DFT results

Q: What does r2SCAN+U+rVV10 give for RbTlCo2Br6 (C2/c)?
A: The enthalpy of formation is -1.0 eV/atom.

Q: What does r2SCAN meta-GGA give for tetragonal Gd2GeWO8 (I-4)?
A: The enthalpy of formation is -2.9 eV/atom.

Task: estimate the r2SCAN meta-GGA result for BeAl2GeN4 (I-4).
Answer: enthalpy of formation -1.2 eV/atom

Task: estimate the r2SCAN meta-GGA result for monoclinic CrPd2Pt8 (C2/m).
Answer: enthalpy of formation -0.1 eV/atom